1. Fe2CoAl (F-43m), (110) surface, 6.0 Å film: PBEsol+SOC density of states N(E) averaged over approximately EF ± 0.2 eV 0.952 states/eV per atom, largest single-site spin moment (m_max) 2.540 μB, maximum on-site orbital magnetic moment (absolute value) 0.069 μB
2. tetragonal LuCuCoP₂ (I4̄m2, no. 119): PBEsol+SOC density of states N(E) averaged over approximately EF ± 0.2 eV 0.298 states/eV per atom
3. MgIr4Ga3 (R-3m), at 8 GPa: optPBE-vdW density of states N(E) averaged over approximately EF ± 0.2 eV 0.145 states/eV per atom
4. cubic HfRuRhIn (F4̄3m, no. 216): DFT-r2SCAN density of states N(E) averaged over approximately EF ± 0.2 eV 0.115 states/eV per atom, directionally averaged bare plasma frequency 2.151 eV, product of resistivity and electron mean free path, averaged over directions 61.26 10⁻¹⁶ Ω m²
5. tetragonal SrZn₂GaSi (I4mm, no. 107): DFT (LDA) density of states N(E) averaged over approximately EF ± 0.2 eV 0.247 states/eV per atom
6. TiNbN2 (R-3m), on the lattice of TiVN2: DFT-PBEsol density of states N(E) averaged over approximately EF ± 0.2 eV 0.358 states/eV per atom, mean magnitude of the group velocity on the Fermi surface 8.254 10⁵ m/s
7. orthorhombic MnCoB₂ (Pmc2₁, no. 26), at a pressure of 8 GPa: DFT (LDA) density of states N(E) averaged over approximately EF ± 0.2 eV 0.890 states/eV per atom, spin polarization around the Fermi energy 10.71 %, largest single-site spin moment (m_max) 0.326 μB
8. Ag2Al (P-62m): optB88-vdW density of states N(E) averaged over approximately EF ± 0.2 eV 0.304 states/eV per atom